C4H4O2 in P21, at 1 GPa by HSE06+BSE -> lowest direct exciton binding energy 2.567 eV, excitation energy of the lowest-lying bright excitonic state 3.791 eV
hexagonal CuSr4SbTe3 in P63/mmc by an optimally tuned hybrid (PBE-based, with a spin-orbit correction) -> calculated difference between the minimum direct gap and the fundamental gap with the optimally tuned hybrid functional 0.87 eV
trigonal intermetallic Co3Ni2Cu5 in P3m1 by HISS (remark: doubtful: the cell isn't fully relaxed) -> near-Fermi-level density of states (DOS, window half-width ≈ 0.4 eV) 0.273 states/eV per atom, spin polarization near the Fermi level -18.54 %, max. atomic spin moment ms 2.142 Bohr magnetons
tetragonal intermetallic La2Cu3AgGa4 in P-4m2 by r2SCAN -> calculated band gap Eg 0.00 eV
monoclinic Ga2AlTe3 (gallium aluminum telluride) in C2/m by r2SCAN+rVV10 -> phonon mean-free-path at a normalised accumulated thermal conductivity of 0.5 at 300 K (Peierls–Boltzmann equation, r²SCAN) 59.4 nm, four-phonon contribution to the total scattering rate of heat-carrying phonons at 300 K (BTE, r2SCAN) 8.7 %
monoclinic Sr3Cu2P4 (strontium copper phosphide) in C2/m by r2SCAN -> average interband dielectric loss factor ε″ over the 800–2500 nm band 17
MgSe in R3m, (10-14) surface, ending in Se over Mg, from the bulk band edges by HSE06 -> E_vac − E_VBM 6.55 eV
rhombohedral GeTe by r2SCAN+rVV10 shifted to the HSE06 gap -> n(E ⊥ c) at 589 nm 5.72, c-axis refractive index at 589 nm 6.22 [lab value: refractive index 6, refractive index 6 (polycrystal, 298 K, zero-frequency limit, electronic part only)]
BaCoSiO6 in P312, on the lattice of BaIrSiO6 by r2SCAN -> lowest zone-centre optic mode frequency (negative when imaginary) 63.34 cm-1
tetragonal LiYF4 (lithium yttrium fluoride) in P4/mmm by G0W0+BSE -> lowest direct exciton binding energy 1.931 eV, excitation energy of the lowest-lying bright excitonic state 9.677 eV, RI at 589 nm (incl. excitons) 1.530 [lab value: LiYF4 (I41/a): refractive index 1.448 (at 1053 nm)]
FeGa2Se4 in P-42m by r2SCAN -> Néel point 51 K, magnetic ordering temperature in the mean-field approximation 70 K, Curie–Weiss θ -115 K, spin-wave bandwidth 11 meV, speed of the fastest magnons 7.8 km/s, minimum spin-wave velocity 5.2 km/s
amorphous Ge–Sb–Se–S (12 at.% Ge, 22 at.% Sb, 21.8 at.% Se and 44.2 at.% S) by r2SCAN+D3 (remark: a learned potential made the glass) -> form. energy -0.196 eV/atom
CsRb2TaPo4 in I-42m by r2SCAN shifted to the HSE06 gap + spin-orbit coupling -> calculated absorption onset energy minus bandgap 0.04 eV, lowest photon energy with direct absorption coefficient α_dir ≥ 10 μm⁻¹ 2.03 eV, α_direct at λ = 589 nm 12 per μm, limiting efficiency of a 0.5-micrometre-thick solar cell based on the direct absorption spectrum 31.8 %
trigonal ZrFe2P2 (zirconium iron phosphide) in P-3m1 by r2SCAN -> principal EFG component Vzz at the Zr site -1.05 ×10²¹ V/m², electric field gradient asymmetry η at the zirconium nucleus 0.85, modulus of the zirconium nuclear quadrupole coupling e²Qq/h 4.49 MHz, max. NQR freq. (Zr) 1.22 MHz, principal EFG component Vzz at the Fe site 0.99 ×10²¹ V/m², electric field gradient asymmetry η at the iron nucleus 0.56
(42-1) monoclinic intermetallic Mn2Ni3Ga surface in C2/m by r2SCAN -> work function Φ 4.56 eV
orthorhombic MgCd2Zn2Se5 (magnesium cadmium zinc selenide) in Imm2 by PBEsol -> lowest zone-centre optic mode frequency (negative when imaginary) 34.28 cm-1
monoclinic MgPb2SnSe4 (magnesium lead tin selenide) in P2/m by SCAN -> formation energy from the elements -0.71 eV/atom
hexagonal Ta6MoN7 (tantalum molybdenum nitride) in P-62m, (11-21)-oriented surface by r2SCAN -> surface formation energy 2.62 J m-2
trigonal Cs2TcF6 (cesium technetium fluoride) in P-3m1 by LDA (remark: doubtful: the average over energy may be far from the value at the Fermi level itself, and can even change the other way) -> near-Fermi-level density of states (DOS, window half-width ≈ 0.2 eV) 1.811 states/eV per atom
Sr3Au4Sn4 in Immm by r2SCAN -> ρ × λ (worst axis) 57.9 ×10⁻¹⁶ Ω m²
NbPd5 in C2/m, Pt substituting for Pd (site 2 of 3), 3.33% Pt by PBEsol -> near-Fermi-level density of states (DOS, window half-width ≈ 0.4 eV) 0.792 states/eV per atom
L12 Pt3Cu in Pm-3m by r2SCAN -> average QTAIM atomic volume of Pt 15.9 Å^3, average QTAIM atomic volume of Cu 9.8 Å^3
KAl3SnP4 in P3m1 by HSE06 -> calculated smallest direct gap 2.04 eV
BeTe in F-43m by r2SCAN -> max. thickness-shear k² 1.6 %, maximum effective transverse piezoelectric coefficient e31,f 0.25 C m⁻², max. energy harvesting FoM 0.9 GPa